{"compound": "LaCrSe3", "space_group": "Pnma", "system": "(101) facet, terminated by Se over La, from the bulk band edges", "method": "DFT (r2SCAN)", "surface ionization energy [eV]": 5.07}
{"compound": "AgCoS2", "space_group": "R-3m", "system": "(10-14) facet, terminated by S over AgCo, from the bulk band edges", "method": "hybrid DFT (HSE06)", "surface ionization energy [eV]": 5.41}